First-principles data

DFT (r2SCAN) predicts that the Ba-Pd-Sn compound BaPd₂Sn₂ [P4/nmm] has a mass per unit volume of 7.95 g/cm^3, a signed distance to the hull of all other phases (positive above) of -26 meV atom⁻¹, a cohesive energy of the solid of 4.10 eV per atom and a N(E_F) of 0.52 per eV per atom. DFT (r2SCAN) gives Ba(BF4)2 [C2/m] a mass per unit volume of 3.72 g/cm^3 and a signed distance to the hull of all other phases (positive above) of -94 meV atom⁻¹. r2SCAN+rVV10 predicts that ScSeI [P3m1] has a total magnetic moment per atom of 0.00 μB/atom. PET-OMAD-S (machine-learned potential) gives sulvanite-type NbCu₃Te₄ (remark: without LO-TO splitting) a highest phonon wavenumber at q = 0 (without LO–TO splitting) of 256 cm-1. r2SCAN+rVV10 gives H₂SeO₃ [P1̄] a mass per unit volume of 3.14 g/cm^3, a signed distance to the hull of all other phases (positive above) of 12 meV atom⁻¹ and a cohesive energy of the solid of 3.56 eV per atom. Experiment gives H2SeO3 (P212121) a density of 3.004 g/cm³ (given as specific gravity). SCAN predicts that beryllium zinc sulfide (BeZnS₂) [P4̄m2] has a lowest optical-branch frequency at the BZ center (negative for an imaginary mode) of 149.1 cm-1. DFT (r2SCAN) gives Co2Ga2Se2S3 [C2] a maximum altermagnetic spin splitting of 0.47 eV, an average altermagnetic spin splitting of 0.067 eV and an E(lowest non-altermagnetic order) − E(lowest altermagnetic order) of 7.4 meV per magnetic atom. r2SCAN linear response, mean field predicts that perovskite potassium nickel trifluoride [Pm3̄m] (transition: Néel) has a Néel temperature in the mean-field approximation (linear response) of 406 K.